DFT results

We ran r2SCAN meta-GGA on Li6Cu8ZnMo12O48 [P1] and found that its conventional cell volume is 915.8 Å³, its number of atoms in the cell is 75 and its volume per atom is 12.21 Å³.

When TaZnPd6 [P-6m2] is calculated with r2SCAN+rVV10, the conventional cell volume is 117.7 Å³ and the number of formula units Z is 1.

We ran r2SCAN meta-GGA on Ba5Pt2In [I4/mcm] and found that its conventional cell volume (32 atoms) is 1203 Å³.

When PdPt2Cu [P4/mmm] is calculated with DFT (PBEsol), the conventional cell volume is 56.17 Å³, the number of atoms in the cell is 4 and the volume per atom is 14.04 Å³.